DFT results

NiSc2SnO6 [R3, no. 146] by r²SCAN+U => sizes of spin moments (with spin-orbit coupling, Ni) 1.71 μB
CdPu4O12 [C2/m] by r²SCAN+U => sizes of spin moments (with spin-orbit coupling, O) 0.10 μB, net spin moment (with spin-orbit coupling) 9.49 μB per formula unit
MnAg2Au [I4/mmm, no. 139] by r²SCAN => sizes of spin moments (with spin-orbit coupling, Mn) 4.32 μB
quadruple perovskite BiMn7O12 [Cm, no. 8] by r²SCAN => sizes of spin moments (with spin-orbit coupling, Mn) 3.38 μB, net spin moment (with spin-orbit coupling) 27.98 μB per formula unit
V6NiSb [Pm-3, no. 200] by r²SCAN => sizes of spin moments (with spin-orbit coupling, V) 0.43 μB, sizes of spin moments (with spin-orbit coupling, Ni) 0.55 μB, net spin moment (with spin-orbit coupling) 3.93 μB per formula unit
CaCo4Sb12 [Im-3] by r²SCAN => sizes of spin moments (with spin-orbit coupling, Co) 0.50 μB, net spin moment (with spin-orbit coupling) 1.77 μB per formula unit
CsTaVS5 [P-1, no. 2] by r²SCAN+rVV10 => sizes of spin moments (with spin-orbit coupling, V) 0.88 μB
Ba4NpHf3O12 [Im-3m] by r²SCAN+U => sizes of spin moments (with spin-orbit coupling, Np) 2.42 μB
Na3Cd2NpSe6 [C2/m, no. 12] by r²SCAN+rVV10 => sizes of spin moments (with spin-orbit coupling, Np) 2.43 μB
PuIr3B2 [P6/mmm, no. 191] by r²SCAN => sizes of spin moments (with spin-orbit coupling, Pu) 4.72 μB
Cs2OsO4 [Cmcm, no. 63] by r²SCAN+rVV10 => sizes of spin moments (with spin-orbit coupling, Os) 0.65 μB, sizes of spin moments (with spin-orbit coupling, O) 0.17 μB
BiMnO2Cl [P21/m, no. 11] by r²SCAN+U+rVV10 => sizes of spin moments (with spin-orbit coupling, Mn) 4.16 μB
Cr2PaSe6 [C2/m, no. 12] by r²SCAN+rVV10 => sizes of spin moments (with spin-orbit coupling, Cr) 2.83 μB, net spin moment (with spin-orbit coupling) 5.55 μB per formula unit
Cs3AmF7 [Cm, no. 8] by r²SCAN => sizes of spin moments (with spin-orbit coupling, Am) 4.31 μB, net spin moment (with spin-orbit coupling) 4.83 μB per formula unit
Eu3SbO6 [R-3] by r²SCAN => sizes of spin moments (with spin-orbit coupling, Eu) 6.41 μB, net spin moment (with spin-orbit coupling) 19.93 μB per formula unit
LiHgPuO5 [C2/c, no. 15] by r²SCAN => sizes of spin moments (with spin-orbit coupling, Pu) 0.95 μB